First-principles data

crystal & symmetry & case & theory & remark & result \\
\hline
AgCuHgSiSe4 & #82 & substitutional P impurity at the Si site, Δμ at the growth limit of lowest defect ΔHf & r²SCAN with HSE06 band edges & - & formation energy with Fermi level at valence band top (charge +1) 0.54 eV; formation energy with Fermi level at valence band top (charge 0) 1.38 eV \\
TaRuAs & #216 & substitutional Te impurity at the As site, Δμ at the growth limit of lowest defect ΔHf & r²SCAN with HSE06 band edges & - & formation energy with Fermi level at valence band top (charge +1) -0.04 eV; formation energy with Fermi level at valence band top (charge 0) 1.28 eV \\
SrCa3Te4 & #65 & substitutional F impurity at the Te site, Wyckoff position 4h (0.26, 0, 0.5), at the chemical potential limit most favourable to the defect & r²SCAN+rVV10 with HSE06 band edges & - & formation energy with Fermi level at valence band top (charge +1) -0.80 eV; formation energy with Fermi level at valence band top (charge 0) 1.47 eV \\
MoO3 & Pna21 & interstitial Cu, in the growth that favours it most & r²SCAN with HSE06 band edges & further charges may be stable & formation energy with Fermi level at valence band top (charge +3) -5.25 eV; formation energy with Fermi level at valence band top (charge +2) -3.58 eV; formation energy with Fermi level at valence band top (charge +1) -1.68 eV \\
Ag2HgGeS4 & I-42m & Ag on Hg's site, in the growth that favours it most & r²SCAN with HSE06 band edges & - & formation energy with Fermi level at valence band top (charge +1) 0.90 eV; formation energy with Fermi level at valence band top (charge 0) 0.80 eV; formation energy with Fermi level at valence band top (charge -1) 0.84 eV \\
Al4SiO8 & #12 & substitutional B impurity at the Si site, Δμ at the growth limit of lowest defect ΔHf & r²SCAN with HSE06 band edges & - & formation energy with Fermi level at valence band top (charge +1) 2.24 eV; formation energy with Fermi level at valence band top (charge 0) 2.93 eV; formation energy with Fermi level at valence band top (charge -1) 5.13 eV \\
BaYCuTe3 & #63 & substitutional Mg impurity at the Y site, Δμ at the growth limit of lowest defect ΔHf & r²SCAN+rVV10 with HSE06 band edges & - & formation energy with Fermi level at valence band top (charge 0) 0.62 eV; formation energy with Fermi level at valence band top (charge -1) 0.65 eV \\
PbSb2O6-type CaSb2O6 & P-31m & La on Ca's site, in the growth that favours it most & r²SCAN with HSE06 band edges & further charges may be stable & formation energy with Fermi level at valence band top (charge +1) -3.48 eV \\